Calculated properties

KLiVF6 (P312, no. 149) by PBEsol → largest single-site spin moment (m_max) 0.957 Bohr magnetons
NbVI6 (P-31m, no. 162), +0.75% axial strain in the [11-20] direction by r2SCAN+D3(BJ) → largest single-site spin moment (m_max) 2.467 Bohr magnetons, strain energy 0.094 meV/atom, σ (uniaxial, tension positive) 0.154 GPa
NiPSe3 (C2/m, no. 12) by HSE06 (remark: not the ground state) → largest single-site spin moment (m_max) 1.494 Bohr magnetons
tetragonal BaTiO3 (P4mm), neutral O vacancy (next to 1 Ti), 30-atom cell by r2SCAN+rVV10 → largest single-site spin moment (m_max) 0.249 Bohr magnetons